Calculations on the junction between Si0.46875Ge0.40625Sn0.125 and Ge on a (001) Ge substrate with HSE06 + SOC yield a calculated band gap of Ge of 0.716 eV.